DFT results

1. PdNTe (space group P21/c): r2SCAN+rVV10 principal EFG component V_zz at the N site -11.4 ×10²¹ V/m², asymmetry parameter of the electric field gradient at N 0.01, magnitude of e²qQ/h at the N site 5.63 MHz, highest nuclear quadrupole resonance frequency of nitrogen 4.24 MHz, principal EFG component V_zz at the Te site -20.8 ×10²¹ V/m², asymmetry parameter of the electric field gradient at Te 0.62
2. ReAl12 (space group Im-3): r2SCAN meta-GGA CIELAB lightness 87, a* coordinate in CIELAB color space 1, b* (CIELAB color) 1, C* (CIELAB color) 1
3. cubic Ba₃BiO (space group Pm3̄m): r2SCAN+rVV10 per-atom electron population of the occupied O(2p) states 5.3, O 2p-band center vs. E_F (occupied states) -4.43 eV
4. triclinic RbVOBrCl₃ (space group P1): DFT (PBEsol) bulk modulus B 8 GPa